Computed values

formula  symmetry  system  method  result
Ba2Sr2P2O  I4/mmm  -  HSE06 with spin–orbit coupling  intrinsic thermopower at 600 K -267 uV/K; intrinsic thermopower at 900 K -275 uV/K
ZrFe6Ge6  Immm  -  DFT-r2SCAN  plasma frequency ω_p 1.90 eV; v_F,rms 2.27 ×10⁵ m/s; product of resistivity and mean free path 36.4 ×10⁻¹⁶ Ω m²; min. plasma freq. 1.75 eV; highest plasma frequency ω_p in any direction 2.16 eV; ρλ product along the best axis 32.2 ×10⁻¹⁶ Ω m²
PbFCl-type barium fluoride iodide  -  for T = 600 K  r2SCAN+rVV10  third-order anharmonic force in classically sampled thermal configurations as a percent of the harmonic force 28; 4ph percentage of the scattering rate of heat-carrying modes 23; Wigner coherence term as a percentage of total κ_L 13
ScV3O9  C2/c  -  DFT-HSE06  high-frequency dielectric constant 3.46; index of refraction 1.86; optical birefringence 0.032; R (below E_g) 0.091; optical polarizability 23.0 Å³ per formula unit
Ru3Ir7  C2/m  -  DFT-r2SCAN  ΔH_f -0.04 eV atom⁻¹
Ba7TiN6  Pbcn  -  r2SCAN shifted to the HSE06 gap  computed absorption onset relative to the band gap 0.21 eV; direct absorption onset at α = 10 μm⁻¹ 2.69 eV; direct contribution to the absorption coefficient at 589 nm 0.00 per μm; limiting efficiency of a 0.5-micrometre-thick solar cell based on the direct absorption spectrum 15.4 %
KCu2Sc3Se6  C2/m  -  r2SCAN with spin–orbit coupling  valence-band spin splitting Δ_v 0.00 meV; VB spin-splitting coefficient α 0.00 eV Å; SOC-induced conduction-band spin splitting 0.00 meV; SOC-induced spin-splitting parameter α (conduction band) 0.00 eV Å
Ru4CuGa5  P4/mmm  -  DFT-r2SCAN  cell volume per atom 13.4 Å³/atom